{"formula": "triclinic Fe5Ge3O12", "sg": "P1, triclinic", "xc": "r2SCAN+U", "remark": "the magnetic order is undecided", "total spin moment per formula unit [μB]": 0.00}
{"formula": "NbCo3Si2", "sg": "P4/mmm", "xc": "LDA", "remark": "doubtful: the smearing may have much effect on the result", "total spin moment [μB/formula unit]": 0.00}
{"formula": "tetragonal BaAu2S2", "sg": "I41/amd, tetragonal", "xc": "PBE", "total magnetic moment [μB/formula unit]": 0.00}
{"formula": "orthorhombic TlCrTaO6", "sg": "Ima2, orthorhombic", "xc": "r2SCAN", "magnetic moment [μB per formula unit]": 0.00}